Tc5Si3 (space group I4/mcm, no. 140) (spin-orbit: if heavy) was studied in r²SCAN with the coupling to phonons, where its Sommerfeld coefficient γ (r2SCAN, SOC-corrected where applicable) equals 30.34 mJ/(mol K²).